| formula | space group | theory | result |
|---|---|---|---|
| Fe<sub>5</sub>Pt<sub>4</sub>Ni | Pmmm | MACE-MPA-0 (machine-learned potential) | volume of the conventional unit cell (Z = 1) 136.0 Å³ |
| Hf<sub>2</sub>MnIr | P4/mmm | r²SCAN | cell volume (4 atoms) 66.00 Å³ |
| KC<sub>3</sub>O<sub>4</sub>N<sub>3</sub> | C2/m | r²SCAN | volume of the conventional unit cell (44 atoms) 554.0 Å³; volume per atom 12.59 Å³ |
| B11 TiAg | - | BEEF-vdW | cell volume V 71.14 Å³; number of formula units Z 2 |
| Cs<sub>3</sub>NbIn<sub>2</sub>Sn<sub>3</sub> | Cmcm | r²SCAN | volume of the conventional unit cell (36 atoms) 1494 Å³; volume per atom 41.49 Å³ |
| Ca<sub>2</sub>La<sub>4</sub>Sn<sub>2</sub>AsN | I4/mmm | HSE | cell volume V (Z = 2) 598.0 Å³ |
| ZrTa2Nb3N6 | Pm | r²SCAN | volume of the unit cell 130.1 Å³; number of formula units Z 1 |
| Hf<sub>7</sub>Ge<sub>3</sub>O<sub>20</sub> | C2 | r²SCAN | unit cell volume (60 atoms) 649.8 Å³ |
| WMo<sub>10</sub> | C2/m | HSE | unit cell volume 339.7 Å³; number of formula units Z 2 |
| C<sub>10</sub>H<sub>4</sub>Cl<sub>5</sub>NO<sub>2</sub>S | P-1 | r²SCAN+D3(BJ) | unit cell volume 690.8 Å³; number of formula units Z 2 |
| SrCa<sub>3</sub>Zn<sub>2</sub>N<sub>4</sub> | Amm2 | GGA-PBEsol | conventional cell volume 328.3 Å³; number of formula units Z 2 |
| inverse spinel NiFe2O4 | Imma | r²SCAN+rVV10 | conventional cell volume (Z = 4) 283.9 Å³; volume per atom 10.14 Å³ |
| Zr<sub>3</sub>GeO<sub>8</sub> | Pmmm | r²SCAN | cell volume V (Z = 1) 144.7 Å³ |
| KTa2RuTe3 | P21/m | vdW-DF3-opt2 | unit cell volume 739.5 Å³; number of formula units Z 4 |
| Ag3Au3Sn2 | R3m | PET-OMat-S (machine-learned potential) | cell volume V (hexagonal axes, 24 atoms) 474.9 Å³ |
| Ge<sub>7</sub>PoO<sub>16</sub> | P2 | HSE | volume of the conventional unit cell (Z = 1) 391.9 Å³ |
| CsGeSbI<sub>6</sub> | P312 | r²SCAN | unit cell volume (Z = 1) 455.9 Å³; volume per atom 50.65 Å³ |
| rock-salt YN | - | PET-OMat-S (machine-learned potential) | unit cell volume (8 atoms) 117.9 Å³ |
| B1 RbH | - | MS2 | unit cell volume 217.1 Å³; number of atoms in the cell 8; volume per atom 27.14 Å³ |
| cubic double perovskite Ba<sub>2</sub>MgReO<sub>6</sub> | - | r²SCAN | unit cell volume (Z = 4) 528.0 Å³ |
| ScF3 | P-31c | r²SCAN | conventional cell volume 223.5 Å³; number of formula units Z 4; volume per atom 13.97 Å³ |
| Ca<sub>4</sub>Po<sub>3</sub>Te | Pm-3m | r²SCAN | unit cell volume (8 atoms) 274.6 Å³ |
| CuHg<sub>2</sub>BSe<sub>2</sub>S<sub>2</sub> | Pmn2<sub>1</sub> | GGA-PBEsol | cell volume V (16 atoms) 326.5 Å³ |
| Cs4Sr4AsPBi2 | I4mm | r²SCAN+D3(BJ)+SOC | cell volume V (24 atoms) 1059 Å³ |
| GaAlO3 | Cm | GGA-PBEsol | unit cell volume (20 atoms) 200.0 Å³ |
| LiZn<sub>3</sub> | R32 | r²SCAN | conventional cell volume (hexagonal axes, 24 atoms) 348.5 Å³; volume per atom 14.52 Å³ |
| In2AsSb | P-4m2 | revPBE | unit cell volume (4 atoms) 133.9 Å³ |
| K<sub>3</sub>Sc<sub>2</sub>InO<sub>6</sub> | C2/m | r²SCAN | cell volume 334.6 Å³; number of atoms in the cell 24; volume per atom 13.94 Å³ |
| Sr<sub>4</sub>IrO<sub>7</sub> | P-42<sub>1</sub>m | r²SCAN | unit cell volume 433.0 Å³; number of formula units Z 2; volume per atom 18.04 Å³ |
| Ca<sub>2</sub>Pd<sub>4</sub>SiGeSb<sub>2</sub> | Amm2 | SevenNet-0 (machine-learned potential) | conventional cell volume 419.1 Å³; number of atoms in the cell 20; volume per atom 20.95 Å³ |
| LiIn<sub>2</sub> | P-3m1 | r²SCAN | unit cell volume (Z = 1) 68.06 Å³ |
| TaTiPtAl<sub>3</sub> | P6<sub>3</sub>mc | r²SCAN | unit cell volume (Z = 2) 185.0 Å³ |